Simulation summary

crystal, space group, theory, result
Hf6ZrTiC2N6, Pm, GGA-PBE, unit cell volume 188.7 Å³; number of formula units Z 1
Ta4Nb3V intermetallic, P4/mmm, r²SCAN, unit cell volume (8 atoms) 140.6 Å³; volume per atom 17.58 Å³
SrCaPb2TeSe2S, Pm, r²SCAN, unit cell volume 239.3 Å³; number of formula units Z 1; volume per atom 29.91 Å³
Ti5Ge3C, P6_3/mcm, r²SCAN, unit cell volume 259.2 Å³; number of formula units Z 2
lead zirconium selenide PbZrSe3, R3m, LDA, unit cell volume (hexagonal axes) 379.4 Å³; number of atoms in the cell 15
zirconium telluride Zr5Te4, I4/m, r²SCAN+rVV10, unit cell volume 451.1 Å³; number of formula units Z 2
MgRuCuGa intermetallic, F-43m, r²SCAN, unit cell volume 220.2 Å³; number of formula units Z 4
wurtzite aluminum nitride, -, optB88-vdW, unit cell volume 42.95 Å³; number of formula units Z 2
Ra2TeO5, Pnma, GGA-PBEsol, unit cell volume 517.4 Å³; number of formula units Z 4; volume per atom 16.17 Å³
TiRuCN, Pmm2, TM, unit cell volume (Z = 1) 39.22 Å³; volume per atom 9.805 Å³
Cs4KBi4 intermetallic, C2/m, r²SCAN+rVV10, unit cell volume 893.3 Å³; number of atoms in the cell 18
rubidium antimonide RbSb, P2_12_12_1, r²SCAN+rVV10, unit cell volume (16 atoms) 669.6 Å³
sodium indium telluride NaInTe2, I4/mcm, MS2, unit cell volume (Z = 4) 486.7 Å³
sodium lanthanum tin oxide NaLaSn2O6, P4/mmm, SevenNet-l3i5+D3(BJ) (machine-learned potential), unit cell volume (10 atoms) 133.7 Å³
europium zinc phosphide EuZn2P2, P-3m1, optB88-vdW, unit cell volume 99.15 Å³; number of formula units Z 1
LuAgZnP2, P3m1, PET-MAD-S 1.6 (machine-learned potential), unit cell volume (Z = 1) 93.22 Å³
SmBN2, R-3c, r²SCAN, "unit cell volume (hexagonal axes, Z = 18) 851.0 Å³"
Cd3(BO3)2 (cadmium orthoborate), Pnnm, r²SCAN, unit cell volume (Z = 2) 259.4 Å³
hexagonal potassium lanthanum fluoride, P-6, r²SCAN, unit cell volume (Z = 3) 278.3 Å³
Hf3Al, Pm-3m, GGA-PBE, unit cell volume 81.64 Å³; number of formula units Z 1; volume per atom 20.41 Å³
copper cobalt fluoride CuCoF6, R-3, HSE, unit cell volume (hexagonal axes) 261.6 Å³; number of formula units Z 3
NaBa3Ru2O9, P63/mmc, r²SCAN, unit cell volume (Z = 2) 431.4 Å³
lithium palladium carbide Li2PdC3, P-3m1, r²SCAN, unit cell volume 153.5 Å³; number of atoms in the cell 12
PtP2O7, P21/c, r²SCAN, unit cell volume (Z = 4) 488.4 Å³; volume per atom 12.21 Å³